r²SCAN run on K₂Na₂Sb₂F₁₀·3H₂O in Cmcm finished: density of states effective mass for electrons = 2.2 m_0, conduction band effective density of states Nc at 300 K = 8.4e+19 cm⁻³, energy distance from the lowest conduction band to the next = 0.00 eV, hole eff. mass = 9.7 m_0, hole density-of-states effective mass = 11 m_0, VB effective density of states at 300 K = 9.7e+20 cm⁻³
r²SCAN run on TiZnAc₂O₆ in P4mm finished: V/N = 13 Å^3/atom
r²SCAN+rVV10 shifted to the HSE06 gap run on Ac₂SmK₃Te₆ in C2/m (remark: 4f levels left out) finished: computed energy difference ΔE (absorption onset minus band gap) = 0.52 eV, energy at which direct absorption first reaches 10 per micrometre = 2.94 eV, direct-transition absorption coefficient α(589 nm) = 0.00 per μm, maximum theoretical PV efficiency for a 0.5-micrometer-thick absorber (direct absorption only) = 6.8 %
HSE06 run on Ga₅P₃Se₃ in Pmm2, O_P center, Wyckoff position 1c at (0.5, 0, 0.75) finished: ε(+1/0) − Ev = 0.68 eV, Ec − ε(+1/0) = 0.91 eV, ε(0/-1) − Ev = 1.08 eV, Ec − ε(0/-1) = 0.52 eV
TPSS run on ordered Hf₀.₅Zr₀.₅Re₂ in F-43m finished: computed band gap = 0.0 eV
r²SCAN with HSE06 band edges run on Sc₄C₃ in I-43d, Si_C center, at the chemical potential limit most favorable to the defect finished: ΔEf(q = 0) with the Fermi energy at the VBM = 2.07 eV
r²SCAN run on V₃Nb₂Si in P6₃/mmc finished: absolute value of eQV_zz/h at the vanadium nucleus = 1.13 MHz, highest V NQR frequency = 0.239 MHz, electric field gradient (EFG) Vzz at silicon nuclei = -2.42 ×10²¹ V/m², electric field gradient asymmetry η at the silicon nucleus = 0.00
r²SCAN run on Ga₅Ag₂Mg₅ in C2/m finished: ΔHf = -0.1 eV atom⁻¹
HSE06 run on ZnIr₂Sc₃ in P4/mmm finished: electronic density of states near the Fermi level (within about 0.2 eV) = 0.193 states/eV per atom
r²SCAN run on VInCaF₆ in P312, neutral Neᵢ center, 27-atom supercell finished: total spin magnetic moment of the cell = 6 μ_B, largest local magnetic moment (spin contribution) = 1.628 μ_B
r²SCAN+rVV10 and r²SCAN run on barium trisulfide in P-42₁m finished: maximum squared thickness-shear coupling factor = 2.7 %, largest effective transverse piezoelectric coefficient of a clamped film = 0.37 C m⁻², highest figure of merit for piezoelectric energy harvesting = 1.5 GPa
r²SCAN+rVV10 run on HfAgCsTe₂Se in P2₁/m finished: mean Bader effective charge QB of Cs = 0.78 e, mean Bader effective charge QB of Ag = 0.07 e, mean Bader effective charge QB of Hf = 1.97 e, mean Bader effective charge QB of Te = -0.83 e, mean Bader effective charge QB of Se = -1.16 e
HSEsol run on lanthanum hafnate pyrochlore finished: a-axis lattice constant = 10.682 Å [experiment: a = 10.78 Å (pyrochlore)]
r²SCAN run on (100) Ni₄NbP₁₆ surface in C2/c, terminated by P over P and 2 Ni finished: workfunction = 5.3 eV
AM05 run on PtTi₄Hf₂Sb in Pm finished: electronic density of states near the Fermi level (within about 0.2 eV) = 0.960 states/eV per atom
revTPSS run on pyrochlore Sc2Si2O7 in Fd-3m (remark: doubtful: it includes the strain energy of another functional's geometry) finished: ΔHf = -3.2 eV atom⁻¹
HSE06 run on CdSiO3 in R-3c finished: ΔHf = -2.0 eV atom⁻¹ [experiment: CdSiO3 (phase not stated): formation enthalpy = -1189 kJ/mol (298 K)]
r²SCAN+U and HSE06 run on lithium iron(III) pyrophosphate in P2₁ finished: maximum longitudinal piezoelectric coefficient e33* = 0.31 C m⁻², maximum longitudinal piezoelectric strain coefficient = 2.9 pC/N, maximum piezoelectric strain constant in shear = 4.7 pC/N, absolute value of the hydrostatic piezoelectric charge coefficient = 3.8 pC/N, effective g33 along the optimum direction = 43.3 mV m/N, largest squared thickness coupling factor = 1.3 %
mBEEF run on cobalt digermanide in I4/mcm (remark: doubtful: it includes the strain energy of another functional's geometry) finished: ΔHf = -0.1 eV atom⁻¹
r²SCAN run on CuAl2S4 in Fd-3m finished: ρ_calc = 3.36 g/cm³, E_hull (compound itself excluded from the hull) = 47 meV/atom, cohesive energy of the solid = 4.23 eV atom⁻¹, electronic DOS g(EF) = 0.53 per eV per atom
r²SCAN run on Sn₂Rh₄Ca₃ in C2/m finished: modulus of elasticity in shear = 28.3 GPa, tensile modulus = 75.6 GPa, Poisson coefficient = 0.34, ρ_calc = 6.48 g/cm³, bulk modulus B = 70.9 GPa, universal anisotropic index = 0.70
MACE-MPA-0 (machine-learned potential) run on Zn₂Cd₂KAs₃ in R-3m finished: compression modulus = 35 GPa
GW (G0W0 from r²SCAN) run on Mg2AsN3 in Cmc21 finished: computed min. direct gap = 4.76 eV, Z factor at the valence band edge = 0.78, QP weight at the CBM = 0.82, computed energy gap including spin-orbit interaction = 4.66 eV, computed direct gap Eg,dir with spin-orbit coupling included = 4.76 eV
GW (G0W0 from r²SCAN) run on InAsSe₃ in C2/m finished: computed band gap = 1.2 eV
LDA run on IrHfCa in P4/nmm finished: electronic density of states near the Fermi level (within about 0.4 eV) = 0.886 states/eV per atom
LDA run on Zn₂SO in Pmc2₁ (remark: doubtful: it includes the strain energy of another functional's geometry) finished: energy relative to the composition-weighted average of ZnO and ZnS in their P63mc forms = 65.39 meV/atom
r²SCAN+rVV10 run on Ir₃Ge₂Te in P2₁/c, non-spin-polarized finished: ΔHf = -0.2 eV atom⁻¹
r²SCAN+U run on CrSr₂O₄ in P2₁/c finished: maximum sphere-projected spin moment = 1.47 μ_B, stabilization energy of the best altermagnetic state over the best competing magnetic state = -1.2 meV per magnetic atom
HSE06+SOC run on Ag2ZnGeSe4 in I-4, electrons finished: Seebeck coefficient α for a doping density of 1e+18/cm³ at 900 K = -380 μV/K, Seebeck coefficient α for a doping density of 1e+19/cm³ at 900 K = -195 μV/K, Seebeck coefficient α for a doping density of 1e+20/cm³ at 900 K = -77 μV/K
HSE06 run on Tc₂LaBaO₅N in P4/mmm finished: net magnetic moment μ = 0.0 Bohr magnetons per atom
r²SCAN+U run on NaBa2PuO6 in Fm-3m finished: maximum sphere-projected spin moment = 1.22 μ_B
r²SCAN run on Pd₃Y₂Ge₄ in Cmce finished: spectral width of the hyperbolic regime = 0.00 eV, mean interband ε″ (800–2500 nm) = 44